First-principles data

formula & space group & case & theory & remark & result & measured \\
\hline
Cu6 Ga4 Sc1 & P-6m2 & - & r²SCAN & - & permittivity at 633 nm (ε1) -6.6; permittivity at 633 nm (ε2) 21 & - \\
Mg1 O6 Ta2 & P321 & - & r²SCAN & - & mean Bader basin volume (Mg) 4.5 Å³; mean Bader basin volume (Ta) 9.1 Å³; mean Bader basin volume (O) 12.7 Å³ & - \\
Ir2 Si2 Sr1 & Fddd & - & r²SCAN & - & colour CIELAB (L*) 64; colour CIELAB (a*) 6; colour CIELAB (b*) -3; colour CIELAB (C*) 6 & - \\
S1 Sc1 Te1 & Cmcm & - & r²SCAN+rVV10 & - & permittivity at 633 nm (ε1) 6.3; permittivity at 633 nm (ε2) 7.2 & - \\
Br1 Cl3 I4 Sr4 & P1 & - & PET-OMat-S (machine-learned potential) & doubtful: it includes the strain energy of another functional's geometry & formation energy -2.18 eV per atom & - \\
ordered In0.5Ga0.5N & Pmc21 & Ga_i center & r²SCAN with HSE06 band edges & further charges may be stable & transition level above valence band (+3/+2) 1.49 eV; transition level below conduction band (+3/+2) 0.10 eV; transition level above valence band (+2/+1) 1.54 eV; transition level below conduction band (+2/+1) 0.05 eV; transition level above valence band (+1/0) 1.57 eV; transition level below conduction band (+1/0) 0.01 eV & - \\
I4/mmm In(110) on Pnma Ni3B(001) & - & - & r²SCAN+rVV10 & - & work of separation 3.01 J/m²; shortest distance across 2.49 Å; contact potential -0.696 eV & - \\
N8 Sc5 Ti3 & R-3m & - & r²SCAN & - & highest mode slope 3.2 cm-1/GPa; highest mode Gruneisen parameter 1.15; least Gruneisen parameter of modes from 50 cm-1 1.15; bulk modulus 243 GPa & - \\
Zr5Si2Te & I4/mcm & - & r²SCAN & - & reflectance (450 nm) 46 %; reflectance (550 nm) 47 %; reflectance (633 nm) 49 %; reflectance (650 nm) 50 % & - \\
zinc-blende MgSe & F-43m & at 1 GPa & HSE & - & computed band gap 3.75 eV & MgSe (zincblende, F-43m) at ambient pressure: band gap 4.0 eV \\
Ac1 I1 S1 & R-3m & at 300 kelvin & r²SCAN+rVV10 & - & frequency below which heat is carried (50%) 37 cm-1; frequency below which heat is carried (90%) 80 cm-1 & - \\
As3 B1 Ga3 N1 & P1 & Ga_As[0] center (next to 4 Ga), 32-atom cell, chemical potentials of the pure elements & HSE & doubtful: it includes the strain energy of another functional's geometry & formation energy 2.01 eV & - \\